DFT results

crystal; space group; method; result
Li2B2S5; Cmcm, No. 63; r2SCAN; "electrons per atom (filled shells, B 2p) 2.3; electrons per atom (filled shells, S 3p) 4.5; band centre from the valence band top (filled shells, S 3p) -2.99 eV"
Mn2NiGe2; Pmc21; r2SCAN; "electrons per atom (filled shells, Ge 4p) 3.1; band centre from the Fermi level (filled shells, Ge 4p) -3.64 eV"
PdCs2At6; Fm-3m, No. 225; r2SCAN+rVV10; "electrons per atom (filled shells, Cs 5p) 6.0; band centre from the Fermi level (filled shells, Cs 5p) -7.89 eV; electrons per atom (filled shells, Pd 4d) 8.9; band centre from the Fermi level (filled shells, Pd 4d) -3.35 eV; electrons per atom (filled shells, At 6p) 5.3; band centre from the Fermi level (filled shells, At 6p) -1.71 eV"
Zn2YCa; Fm-3m, No. 225; r2SCAN; "electrons per atom (filled shells, Y 4d) 2.7; band centre from the Fermi level (filled shells, Y 4d) -1.56 eV; electrons per atom (filled shells, Zn 3d) 10; band centre from the Fermi level (filled shells, Zn 3d) -7.17 eV"
NiHo2Ge6; Amm2, No. 38; r2SCAN; "electrons per atom (filled shells, Ge 4p) 2.7; band centre from the Fermi level (filled shells, Ge 4p) -3.43 eV"
Sn3Au4Ba2Ge; P-4m2, No. 115; r2SCAN; "electrons per atom (filled shells, Ba 5p) 6.0; band centre from the Fermi level (filled shells, Ba 5p) -13.63 eV; electrons per atom (filled shells, Au 5d) 9.7; band centre from the Fermi level (filled shells, Au 5d) -4.82 eV; electrons per atom (filled shells, Sn 5s) 1.7; band centre from the Fermi level (filled shells, Sn 5s) -7.30 eV"
Nb4Zr2C3As3; C2/c, No. 15; r2SCAN; "electrons per atom (filled shells, Zr 4d) 3.0; electrons per atom (filled shells, Nb 4d) 4.1; band centre from the Fermi level (filled shells, Nb 4d) -3.40 eV; electrons per atom (filled shells, C 2p) 3.2; band centre from the Fermi level (filled shells, C 2p) -4.12 eV; electrons per atom (filled shells, As 4s) 1.5"
BaLi2Br4; I-42d, No. 122; r2SCAN+rVV10; "electrons per atom (filled shells, Ba 5p) 6.0; band centre from the valence band top (filled shells, Ba 5p) -11.11 eV; electrons per atom (filled shells, Br 4p) 5.8; band centre from the valence band top (filled shells, Br 4p) -1.17 eV"
LiCmTiO4; P4/nmm, No. 129; r2SCAN; "electrons per atom (filled shells, O 2p) 4.9; band centre from the valence band top (filled shells, O 2p) -3.17 eV"
PdBaN; P4_2/mmc, No. 131; r2SCAN; "electrons per atom (filled shells, Ba 5p) 6.0; band centre from the Fermi level (filled shells, Ba 5p) -12.99 eV; electrons per atom (filled shells, Pd 4d) 8.9; band centre from the Fermi level (filled shells, Pd 4d) -3.25 eV; electrons per atom (filled shells, N 2p) 4.3; band centre from the Fermi level (filled shells, N 2p) -3.19 eV"
Ba2EuO4; I4/mmm; r2SCAN; "electrons per atom (filled shells, O 2p) 5.0; band centre from the Fermi level (filled shells, O 2p) -1.76 eV"
SnTiCs2O4; Pmmn, No. 59; r2SCAN; "electrons per atom (filled shells, Sn 5p) 1.3; band centre from the valence band top (filled shells, Sn 5p) -2.62 eV; electrons per atom (filled shells, O 2p) 5.0; band centre from the valence band top (filled shells, O 2p) -2.24 eV"
C5H10N2O; Cc, No. 9; r2SCAN+rVV10; "electrons per atom (filled shells, N 2p) 3.6; band centre from the valence band top (filled shells, N 2p) -4.83 eV"
SnRhNiTi; F-43m, No. 216; r2SCAN; "electrons per atom (filled shells, Ti 3d) 2.8; band centre from the Fermi level (filled shells, Ti 3d) -2.54 eV; electrons per atom (filled shells, Ni 3d) 8.9; band centre from the Fermi level (filled shells, Ni 3d) -2.01 eV; electrons per atom (filled shells, Rh 4d) 8.5; band centre from the Fermi level (filled shells, Rh 4d) -3.19 eV"
OsCsO3N; Pnma, No. 62; r2SCAN; "electrons per atom (filled shells, Cs 5p) 6.0; band centre from the valence band top (filled shells, Cs 5p) -5.64 eV; electrons per atom (filled shells, Os 5d) 4.7; band centre from the valence band top (filled shells, Os 5d) -4.86 eV; electrons per atom (filled shells, O 2p) 4.7; band centre from the valence band top (filled shells, O 2p) -2.33 eV"
Ti2Fe4BaO11; C2/c, No. 15; r2SCAN+U; "electrons per atom (filled shells, Ba 5p) 5.9; band centre from the valence band top (filled shells, Ba 5p) -10.74 eV; electrons per atom (filled shells, Fe 3d) 5.6; band centre from the valence band top (filled shells, Fe 3d) -5.82 eV; electrons per atom (filled shells, Ti 3d) 1.9; band centre from the valence band top (filled shells, Ti 3d) -3.60 eV"
TlMgS2O8; R-3, No. 148; r2SCAN; "electrons per atom (filled shells, Tl 6s) 1.5; band centre from the valence band top (filled shells, Tl 6s) -2.88 eV; electrons per atom (filled shells, Tl 6p) 0.6; band centre from the valence band top (filled shells, Tl 6p) -3.89 eV; electrons per atom (filled shells, S 3p) 1.2; band centre from the valence band top (filled shells, S 3p) -6.28 eV"
Zn5IrZr6; Cmmm, No. 65; r2SCAN; "electrons per atom (filled shells, Zr 4d) 3.4; band centre from the Fermi level (filled shells, Zr 4d) -2.23 eV; electrons per atom (filled shells, Ir 5d) 7.9; band centre from the Fermi level (filled shells, Ir 5d) -3.61 eV; electrons per atom (filled shells, Zn 3d) 9.9; band centre from the Fermi level (filled shells, Zn 3d) -7.64 eV"
Ca2IrAg; P4/mmm; r2SCAN; "electrons per atom (filled shells, Ir 5d) 8.7; band centre from the Fermi level (filled shells, Ir 5d) -1.82 eV; electrons per atom (filled shells, Ag 4d) 9.9; band centre from the Fermi level (filled shells, Ag 4d) -5.02 eV"
ScHfRu; Amm2; r2SCAN; "electrons per atom (filled shells, Sc 3d) 1.8; band centre from the Fermi level (filled shells, Sc 3d) -1.63 eV; electrons per atom (filled shells, Hf 5d) 3.0; band centre from the Fermi level (filled shells, Hf 5d) -2.09 eV; electrons per atom (filled shells, Ru 4d) 7.4; band centre from the Fermi level (filled shells, Ru 4d) -2.37 eV"
La8Ti; I4/mmm; r2SCAN; "electrons per atom (filled shells, La 5d) 2.3; band centre from the Fermi level (filled shells, La 5d) -1.02 eV; electrons per atom (filled shells, La 4f) 0.1; band centre from the Fermi level (filled shells, La 4f) -0.65 eV; electrons per atom (filled shells, Ti 3d) 2.6; band centre from the Fermi level (filled shells, Ti 3d) -0.87 eV"
Ga5Pd2Y4; P2/m, No. 10; r2SCAN; "electrons per atom (filled shells, Ga 4p) 2.2; band centre from the Fermi level (filled shells, Ga 4p) -2.42 eV"
NASICON NaTi2P3O12; -; r2SCAN; "electrons per atom (filled shells, Ti 3d) 1.9; band centre from the valence band top (filled shells, Ti 3d) -4.13 eV; electrons per atom (filled shells, P 3p) 1.0; band centre from the valence band top (filled shells, P 3p) -5.35 eV; electrons per atom (filled shells, O 2p) 5.0; band centre from the valence band top (filled shells, O 2p) -3.06 eV"
NiRuIr; Ama2; r2SCAN; "electrons per atom (filled shells, Ni 3d) 8.8; band centre from the Fermi level (filled shells, Ni 3d) -2.14 eV; electrons per atom (filled shells, Ru 4d) 7.2; band centre from the Fermi level (filled shells, Ru 4d) -3.51 eV; electrons per atom (filled shells, Ir 5d) 7.8; band centre from the Fermi level (filled shells, Ir 5d) -4.08 eV"